According to r2SCAN+U, tetragonal BaMoO4 has a formation energy of -2.67 eV per atom. When BaMoO4 (I41/a) is measured, the formation enthalpy is -370 kcal/mol (298 K).
At the DFT-r2SCAN level, Co3AgRu3 [I4mm, No. 107] (remark: doubtful: it includes the strain energy of another functional's geometry) shows a formation energy of 0.28 eV per atom.
According to PET-OMAD-S (machine-learned potential), MgRhCuGa [F-43m, No. 216] has a formation energy of -0.39 eV per atom.
At the DFT-HSE06 level, Mg4Au4AlGa3 [P-43m, No. 215] shows a formation energy of -0.39 eV per atom.
According to DFT-r2SCAN, Nb5RuGe2 [P-4m2, No. 115] has a formation energy of -0.42 eV per atom.
At the DFT-HSE06 level, ZnAu2SiTe4 [I-4, No. 82] shows a formation energy of -0.21 eV per atom.
According to DFT-r2SCAN, Sr2ZnCoO2S2 [P3m1, No. 156] has a formation energy of -1.94 eV per atom.
At the DFT-r2SCAN level, Y4Ga2O9 [Pbcn] shows a formation energy of -3.24 eV per atom.
At the AM05 level, Bi2MnTe4 [R-3m] shows a formation energy of -0.14 eV per atom.
According to PET-OMAD-S (machine-learned potential), ZrNb2AlC2 [P6_3/mmc, No. 194] has a formation energy of -0.71 eV per atom.
At the DFT-r2SCAN level, MgTaPt2 [P4/mmm, No. 123] shows a formation energy of -0.80 eV per atom.
According to DFT-r2SCAN, BaCa2V2O8 [R-3, No. 148] has a formation energy of -3.12 eV per atom.
According to DFT-HSE06, TaPt2 [I4/mmm] (remark: doubtful: it includes the strain energy of another functional's geometry) has a formation energy of -0.94 eV per atom.
At the DFT-r2SCAN level, NdPd3S4 [Pm-3n, No. 223] shows a formation energy of -1.07 eV per atom.
According to r2SCAN+rVV10, CuZn2ScO4 [P-3m1, No. 164] has a formation energy of -2.14 eV per atom.
At the DFT-r2SCAN level, Hf2Zr2C3O [R-3m, No. 166] shows a formation energy of -1.52 eV per atom.
At the r2SCAN+rVV10 level, Rb2SrInSb2 [Ibam, No. 72] shows a formation energy of -0.66 eV per atom.
At the DFT-PBEsol level, Hg2OTe [Cm, No. 8] shows a formation energy of -0.13 eV per atom.
According to DFT-r2SCAN, Bi3Al5O12 [Ia-3d, No. 230] has a formation energy of -2.52 eV per atom.
At the DFT-r2SCAN level, YSc2Au3 [P4/mmm, No. 123] shows a formation energy of -0.87 eV per atom.
At the LAK level, LaCePt8 [P4/mmm] (1 + 1 superlattice) shows a formation energy of -0.68 eV per atom.
At the DFT-r2SCAN level, Hf4Fe5Al [P4/mmm, No. 123] shows a formation energy of -0.14 eV per atom.
At the DFT-PBEsol level, Rb3YCl6 [R-3, No. 148] shows a formation energy of -2.19 eV per atom.
At the DFT-r2SCAN level, InCl [Fm-3m, No. 225] shows a formation energy of -0.90 eV per atom. In experiments on InCl (P213), the formation enthalpy is -186.2 kJ/mol (298.15 K).